Calculated properties

## tetragonal CeY₂In₃ [P4/mmm]
PBEsol+U results
remark: another spin order may be lower
magnetic moment: 0.83 μB/formula unit

## trigonal Eu₃Bi₂ [P3̄m1]
hybrid DFT (HSE06) results
remark: another spin order may be lower
net magnetic moment per formula unit: 21.0 μB

## monoclinic Mn₂TeI₂ [Cc]
DFT (r2SCAN) results
net magnetic moment: 0.00 μB/formula unit

## orthorhombic VAlF₅ [Immm]
PBEsol+U results
total magnetic moment per formula unit: 3.00 μB

## Cs2Au4Cd5 [Fmmm]
DFT (r2SCAN) results
net moment per formula unit: 0.00 μB

## orthorhombic La₅Pb₄ [Pnma]
r2SCAN+rVV10 results
remark: the magnetic order is undecided
net moment: 0.75 μB/formula unit

## PdB26N27 [P1]
r2SCAN+rVV10 results
total spin moment: 0.00 μB per formula unit

## orthorhombic CuMg₂O₃ [Immm]
r2SCAN+U results
total magnetic moment: 0.00 μB per formula unit

## orthorhombic RbMnTi₂O₆ [Immm]
DFT (r2SCAN) results
total magnetic moment: 0.00 μB/formula unit

## orthorhombic FeCo₃Ag [Cmcm]
HISS results
remark: another spin order may be lower
total magnetic moment: 8.86 μB/formula unit

## monoclinic Bi₃InTe₄ [Pm]
r2SCAN+rVV10 results
total spin moment: 0.00 μB per formula unit

## tetragonal Pr₂₄Mg₇Mo [P4/mmm]
DFT-PBEsol results
remark: 4f moments left out
total magnetic moment per formula unit: 0.00 μB